With PBEsol, we obtain for HfTi₂C₃ in #139 a unit cell volume (Z = 2) of 129.0 Å³.

Calculations on BaAgAuTe₂ in #67 with optPBE-vdW yield a unit cell volume of 622.3 Å³ and a number of formula units Z of 4.

With MACE-MPA-0 (machine-learned potential), we obtain for AgCu₄ in #12 a unit cell volume (Z = 2) of 132.9 Å³ and a volume per atom of 13.29 Å³.

With SevenNet-l3i5+D3(BJ) (machine-learned potential), we obtain for ScTaO4 in P-4m2 a unit cell volume of 62.99 Å³, a number of formula units Z of 1 and a volume per atom of 10.50 Å³.

Calculations on Sn₂SiSe₆ in #148 with LDA yield a unit cell volume (hexagonal axes, 27 atoms) of 631.1 Å³.

With PBE, we obtain for HfTiO4 in P21/m a unit cell volume (12 atoms) of 142.5 Å³.

With HSE06, we obtain for MgNi3Sc4 in Im-3m a unit cell volume of 273.1 Å³ and a number of atoms in the cell of 16.

With r2SCAN, we obtain for Sr₂Pt₃AuAs₄ in #115 a unit cell volume (10 atoms) of 204.3 Å³ and a volume per atom of 20.43 Å³.

Calculations on MnPtF₆ in #148 with PBEsol yield a unit cell volume (hexagonal axes) of 332.3 Å³ and a number of atoms in the cell of 24.

With EAM (force field), we obtain for μ-Ta₆Co₇ a unit cell volume (hexagonal axes) of 545.2 Å³ and a number of formula units Z of 3.

With r2SCAN+U, we obtain for Fe₂GeO₅ in #2 a unit cell volume (32 atoms) of 354.2 Å³ and a volume per atom of 11.07 Å³.

With r2SCAN+rVV10, we obtain for Na₆OTe₂ in #225 a unit cell volume of 873.4 Å³ and a number of formula units Z of 4.

With PET-OMat-S (machine-learned potential), we obtain for Pt3LiPd in P21/m a unit cell volume of 148.8 Å³, a number of atoms in the cell of 10 and a volume per atom of 14.88 Å³.

With r2SCAN, we obtain for calcium hexaboride (CaB₆) in #221 a unit cell volume of 70.77 Å³ and a number of formula units Z of 1.

Calculations on Sc2TaNbO8 in P2 with SevenNet-0 (machine-learned potential) yield a unit cell volume of 144.5 Å³, a number of formula units Z of 1 and a volume per atom of 12.04 Å³.

With r2SCAN, we obtain for Na₂TlIn₃ in #166 a unit cell volume (hexagonal axes, 18 atoms) of 505.3 Å³ and a volume per atom of 28.07 Å³.

With r2SCAN, we obtain for Ti₂NiAg in #99 a unit cell volume (Z = 1) of 60.45 Å³ and a volume per atom of 15.11 Å³.

Calculations on chalcopyrite copper gallium telluride in #122 with optB88-vdW yield a unit cell volume (Z = 4) of 451.4 Å³ and a volume per atom of 28.21 Å³.

Calculations on HfBe₂ in #191 with PET-OMat-S (machine-learned potential) yield a unit cell volume of 39.38 Å³ and a number of atoms in the cell of 3.

Calculations on ScB₃N₄ in #44 with optB88-vdW yield a unit cell volume of 167.8 Å³, a number of atoms in the cell of 16 and a volume per atom of 10.48 Å³.

With PBE, we obtain for In₅Bi₃ in #160 a unit cell volume (hexagonal axes) of 733.7 Å³ and a number of formula units Z of 3.

With HSE06, we obtain for HfSn₂O₆ in #51 a unit cell volume (Z = 4) of 439.9 Å³.

Calculations on TiVO4 in Cmmm with CHGNet 0.3.0 (machine-learned potential) yield a unit cell volume (Z = 2) of 126.1 Å³.

Calculations on Cd₃ZnTe₂Se₂ in #35 with PBEsol yield a unit cell volume (16 atoms) of 468.5 Å³ and a volume per atom of 29.28 Å³.

With r2SCAN+D3(BJ), we obtain for ScGeTe3 in P-31m a unit cell volume of 310.8 Å³, a number of atoms in the cell of 10 and a volume per atom of 31.08 Å³.

With PBEsol, we obtain for PdGa₂Al₂Ge in #160 a unit cell volume (hexagonal axes) of 328.0 Å³ and a number of formula units Z of 3.

With LAK, we obtain for K₂CAs₂ in #12 a unit cell volume of 315.1 Å³, a number of atoms in the cell of 10 and a volume per atom of 31.51 Å³.

Calculations on half-Heusler LiZnAs in F-43m with MACE-MPA-0 (machine-learned potential) yield a unit cell volume of 214.6 Å³, a number of atoms in the cell of 12 and a volume per atom of 17.88 Å³.

With PBEsol, we obtain for TiCoNiSi₆ in #156 a unit cell volume of 124.7 Å³ and a number of formula units Z of 1.

With r2SCAN, we obtain for Ti2Nb3Mo2 in C2/m a unit cell volume of 236.0 Å³ and a number of formula units Z of 2.

With r2SCAN+D3(BJ), we obtain for Nb₂PtS₄Se₂ in #156 a unit cell volume of 182.4 Å³, a number of formula units Z of 1 and a volume per atom of 20.27 Å³.

Calculations on Cs2MoO2Cl4 in Imm2 with PBE yield a unit cell volume (Z = 2) of 557.3 Å³.